CrB-type HfAl by r2SCAN meta-GGA → crystal density 9.11 g cm⁻³, signed distance to the hull of all other phases (positive above) 20 meV atom⁻¹, cohesive energy 5.47 eV per atom, electronic density of states at the Fermi level N(EF) 0.51 per eV per atom; vs observed: density 8.97 g/cm³ (Bf type, powder, directly measured density)
Ag3 Ca2 Zn4 in Fmmm by r2SCAN meta-GGA → average Bader volume of Ca 14.5 Å³, average Bader volume of Ag 21.5 Å³, average Bader volume of Zn 21.0 Å³